First-principles data

KCaSbI6 (P312)
functional: r2SCAN+rVV10 shifted to the HSE06 gap
direct optical absorption onset E_onset at 1 μm⁻¹: 3.14 eV
calculated absorption onset relative to the band gap: 0.00 eV
direct optical absorption onset E_onset at 10 μm⁻¹: 3.20 eV
direct optical absorption coefficient α at λ = 589 nm: 0.00 per μm
ideal solar cell efficiency η (thickness L = 0.5 μm, direct absorption): 3.2 %

PmPuO4 (R-3m)
functional: r2SCAN shifted to the HSE06 gap
remark: 4f levels left out
direct optical absorption onset E_onset at 1 μm⁻¹: 2.92 eV
calculated absorption onset relative to the band gap: 0.35 eV
direct optical absorption onset E_onset at 10 μm⁻¹: 3.14 eV
direct optical absorption coefficient α at λ = 589 nm: 0.00 per μm
ideal solar cell efficiency η (thickness L = 0.5 μm, direct absorption): 5.1 %

α-quartz BeF2 (P3121)
functional: r2SCAN shifted to the HSE06 gap
direct optical absorption onset E_onset at 1 μm⁻¹: 11.44 eV
calculated absorption onset relative to the band gap: 0.53 eV
direct optical absorption onset E_onset at 10 μm⁻¹: 11.75 eV
direct optical absorption coefficient α at λ = 589 nm: 0.00 per μm
ideal solar cell efficiency η (thickness L = 0.5 μm, direct absorption): 0.0 %

KNaCdSnS4 (I-4)
functional: r2SCAN+rVV10 shifted to the HSE06 gap
direct optical absorption onset E_onset at 1 μm⁻¹: 3.09 eV
calculated absorption onset relative to the band gap: 0.09 eV
direct optical absorption onset E_onset at 10 μm⁻¹: 3.93 eV
direct optical absorption coefficient α at λ = 589 nm: 0.00 per μm
ideal solar cell efficiency η (thickness L = 0.5 μm, direct absorption): 3.5 %

Ge2V2O7 (C2/c)
functional: r2SCAN+U shifted to the HSE06 gap
direct optical absorption onset E_onset at 1 μm⁻¹: 3.48 eV
calculated absorption onset relative to the band gap: 0.00 eV
direct optical absorption onset E_onset at 10 μm⁻¹: 4.10 eV
direct optical absorption coefficient α at λ = 589 nm: 0.00 per μm
ideal solar cell efficiency η (thickness L = 0.5 μm, direct absorption): 1.2 %

RbScCr2O8 (P-3m1)
functional: r2SCAN shifted to the HSE06 gap
direct optical absorption onset E_onset at 1 μm⁻¹: 3.93 eV
calculated absorption onset relative to the band gap: 0.22 eV
direct optical absorption onset E_onset at 10 μm⁻¹: 4.02 eV
direct optical absorption coefficient α at λ = 589 nm: 0.00 per μm
ideal solar cell efficiency η (thickness L = 0.5 μm, direct absorption): 0.1 %

Cs2NaCoO4 (P21/m)
functional: r2SCAN+U shifted to the HSE06 gap
direct optical absorption onset E_onset at 1 μm⁻¹: 2.96 eV
calculated absorption onset relative to the band gap: 0.04 eV
direct optical absorption onset E_onset at 10 μm⁻¹: 3.06 eV
direct optical absorption coefficient α at λ = 589 nm: 0.00 per μm
ideal solar cell efficiency η (thickness L = 0.5 μm, direct absorption): 4.8 %

calcium pyrosulfate (P-1)
functional: r2SCAN shifted to the HSE06 gap
direct optical absorption onset E_onset at 1 μm⁻¹: 8.49 eV
calculated absorption onset relative to the band gap: 0.82 eV
direct optical absorption onset E_onset at 10 μm⁻¹: 9.14 eV
direct optical absorption coefficient α at λ = 589 nm: 0.00 per μm
ideal solar cell efficiency η (thickness L = 0.5 μm, direct absorption): 0.0 %